{"compound": "CuPN2", "space_group": "I-42d", "method": "AFQMC on cohesion (against r2SCAN)", "auxiliary-field quantum Monte Carlo correction to the cohesive energy [eV atom⁻¹]": 0.01}
{"compound": "InBr", "space_group": "Cmcm, no. 63", "method": "AFQMC on cohesion (against r2SCAN+rVV10)", "auxiliary-field quantum Monte Carlo correction to the cohesive energy [eV atom⁻¹]": 0.01}
{"compound": "NaAgF4", "space_group": "C2/m, no. 12", "method": "AFQMC on cohesion (against r2SCAN)", "auxiliary-field quantum Monte Carlo correction to the cohesive energy [eV atom⁻¹]": -0.19}
{"compound": "CsCl-type CsI", "space_group": "Pm-3m, no. 221", "method": "AFQMC on cohesion (against r2SCAN+rVV10)", "auxiliary-field quantum Monte Carlo correction to the cohesive energy [eV atom⁻¹]": -0.03}